DFT results

neodymium tantalate (NdTaO4) in #15 by r2SCAN => conventional cell volume 318.5 Å³, number of formula units Z 4
Sc2CdGa3 in P3m1 by optB88-vdW => unit-cell volume (6 atoms) 115.4 Å³
Co2Ni5Ga4Sb4 in #166 by r2SCAN => cell volume (hexagonal axes) 679.5 Å³, number of atoms in the cell 45, volume per atom 15.10 Å³
Na5CrBr8 in #65 by r²SCAN+U+rVV10 => volume of the conventional unit cell (28 atoms) 779.0 Å³
PtBe8Sn3Si4As16 in #82 by r2SCAN => unit cell volume 1293 Å³, number of formula units Z 2
cubic zirconia by PBEsol => unit-cell volume (12 atoms) 129.7 Å³, volume per atom 10.81 Å³
Ta3Cr2C in #213 by PBE => volume of the unit cell (Z = 4) 340.6 Å³
Y3SbSe2 in P-3m1 by r2SCAN => unit cell volume 155.0 Å³, number of atoms in the cell 6